Simulation summary

We ran PBEsol+DMFT on MoZrS₂Te₂ in No. 187 (fixed TiMoS₂Te₂ cell) and found that its γ is 13.188 mJ/(mol K²).

We ran r2SCAN+rVV10 on ZnNa₂Br₄ in No. 62 and found that its vibrational entropy S_vib at T = 50 K is 58.8 J/(mol K), its vibrational entropy S_vib at T = 100 K is 135.1 J/(mol K), its vibrational entropy S_vib at T = 200 K is 238.7 J/(mol K), its vibrational entropy S_vib at T = 298 K is 305.2 J/(mol K), its vibrational entropy S_vib at T = 600 K is 424.9 J/(mol K) and its vibrational entropy S_vib at T = 1000 K is 513.8 J/(mol K).

We ran PBEsol+DMFT on the Al₂IrV(110) surface in No. 225 (film 4.3 angstroms in thickness) and found that its γ is 29.056 mJ/(mol K²).

When LaZn4 in Cmcm is calculated with r2SCAN, the energy above hull (E_hull) is 0.0 meV/atom, the cohesive energy Ec is 2.34 eV/atom, the DOS at EF is 0.52 per eV per atom, the unrenormalized Sommerfeld coefficient γ0 is 6.10 mJ/(mol K²) and the ρ_calc is 6.87 g/cm3.

When LaTe in No. 194 is calculated with r2SCAN+rVV10, the energy above hull (E_hull) is 44 meV/atom, the cohesive energy Ec is 5.17 eV/atom, the DOS at EF is 0.23 per eV per atom, the unrenormalized Sommerfeld coefficient γ0 is 1.10 mJ/(mol K²), the ρ_calc is 6.53 g/cm3 and the formation energy E_f calculated with spin–orbit coupling (SOC) is -1.793 eV/atom. As measured, LaTe (Fm-3m) has a formation enthalpy of -279.2 kJ/mol, or -1.447 eV/atom (298 K, Knudsen effusion mass spectrometry). As measured, LaTe (NaCl type, Fm-3m) has a Sommerfeld coefficient of 5.24 mJ/(mol K²) (separated from specific heat at medium temperatures). As measured, LaTe (cubic, Fm-3m) has a density of 6.68 g/cm³ (theoretical density).

We ran r2SCAN on SnZn₂Rh₄Mn in No. 123 and found that its energy above hull (E_hull) is 9 meV/atom, its cohesive energy Ec is 4.42 eV/atom, its DOS at EF is 0.44 per eV per atom, its unrenormalized Sommerfeld coefficient γ0 is 8.40 mJ/(mol K²), its ρ_calc is 10.42 g/cm3 and its formation energy E_f calculated with spin–orbit coupling (SOC) is -0.515 eV/atom.

When Ti3Au2In in P4/mmm is calculated with PBEsol+DMFT, the γ is 24.552 mJ/(mol K²).

We ran PBEsol+DMFT on Ti2AlC MAX phase in P63/mmc (-2% uniaxial strain along [0001]) and found that its γ is 3.372 mJ/(mol K²). In the lab, unstrained Ti2AlC (MAX phase, P63/mmc) shows a Sommerfeld coefficient of 4.6 mJ/(mol K²) (low-temperature heat capacity).